Simulation summary

At the r²SCAN+rVV10 level, MnVS4 (P2/m, #10) shows a Mn-3d N(E_F) per eV per Mn atom of 0.065, a V-3d N(E_F) per eV per V atom of 0.77 and a S-3p N(E_F) per eV per S atom of 0.15.

According to r2SCAN, Mn2Pd8Te (C2/m, #12) has a g(E_F) of 0.43 per eV per atom.

At the r2SCAN level, the (100) surface of KCdAs (Pbca) shows a surface energy of 0.32 J/m².

According to r2SCAN, Sc2Mg3Ga3 (Pm, #6) has a ρλ along the worst axis of 23.6 ×10⁻¹⁶ Ω m².

According to r²SCAN+rVV10, P42/nmc HfO2(100) on F-43m InP(110) has a work of separation W_sep of 0.74 J/m², a shortest nearest-neighbor distance across the interface of 2.07 Å and a dipole-induced potential shift at the interface of -1.57 eV.

According to r²SCAN+U, NaGdCu2F8 (I422, #97) has a compression modulus of 71 GPa.

At the r2SCAN level, LaInO (P4/nmm, #129) shows a compression modulus of 57 GPa.

At the r²SCAN+U and HSE06 level, AgNiFeF6 (P-31c, #163) shows a wavenumber ν̃ of the most intense IR line of 376 cm⁻¹, an IR intensity of the most intense mode of 1135 km/mol, a total IR intensity of 2219 km/mol and a maximum polar-mode LO frequency ω_LO of 546 cm⁻¹.